Computed values

When magnesium cadmium zinc selenide (MgCdZn4Se6) (P3m1) is calculated with MS-PBEl, the reciprocal of the direction-averaged inverse hole effective mass is 0.416 m₀. We ran r2SCAN meta-GGA on ordered Sc0.875In0.125N (I4/mmm) (remark: doubtful) and found that its reciprocal of the direction-averaged inverse hole effective mass is 0.368 m₀. We ran PBEsol+D3(BJ) on C4H4O2 (P2_1) (external pressure of 1.5 GPa) (remark: doubtful) and found that its reciprocal of the direction-averaged inverse hole effective mass is 2.761 m₀. When magnesium orthostannate (Cmc2_1) is calculated with revTPSS (remark: doubtful), the reciprocal of the direction-averaged inverse hole effective mass is 1.716 m₀. When CdGeTeO6 (P312) is calculated with AK13, the reciprocal of the direction-averaged inverse hole effective mass is 1.295 m₀. We ran rev-vdW-DF2 on tin platinum selenide (SnPt2Se6) (C2/m) (under uniaxial strain of -0.5% in the [010] direction) and found that its reciprocal of the direction-averaged inverse hole effective mass is 0.356 m₀, its total energy per atom referenced to zero strain is 0.213 meV per atom and its uniaxial stress (tension positive) is -0.561 GPa. When Sr2TeI2 (P-3m1) is calculated with r²SCAN+D3(BJ), the reciprocal of the direction-averaged inverse hole effective mass is 0.694 m₀ and the 50th-percentile optical transition energy is 6.521 eV. We ran HSE06 hybrid DFT on cubic perovskite lanthanum gallate (remark: doubtful) and found that its reciprocal of the direction-averaged inverse hole effective mass is 0.919 m₀.